First-principles data

WB2/AlN(000-1) was studied in r2SCAN with HSE06 band edges (remark: this method failed its lab check), where its electron barrier equals 1.76 eV and its hole barrier equals 3.84 eV. Within DFT-HSE06, a (11-1)-oriented YAg(CO3)2 surface (space group C2/c) (YCO2 termination above O, from the bulk band edges) is found to have a surface ionization energy of 7.18 eV. Within r2SCAN+rVV10 shifted to the HSE06 gap, CdIBr (space group P3m1) is found to have an onset of direct absorption at 1 per μm of 3.41 eV, a computed onset above band gap of 0.23 eV, an onset of direct absorption at 10 per μm of 4.12 eV, a direct absorption at 589 nm of 0.00 per μm and an efficiency of an ideal solar cell 0.5 μm thick by direct absorption of 1.7 %. CsPbVO4 (space group P2_1/m) was studied in DFT-r2SCAN, where its formation energy equals -2.21 eV per atom.